tetragonal barium dioxide was studied in PBEsol, where its single-crystal elastic constant C33 equals 148.3 GPa, its single-crystal elastic constant C44 equals 31.12 GPa, its Poisson's ratio from the Hill-averaged bulk and shear moduli equals 0.285, its longitudinal wave velocity of the polycrystalline aggregate equals 4.773 km/s, its S-wave velocity of the polycrystalline material equals 2.618 km/s and its θD^el equals 344.7 K.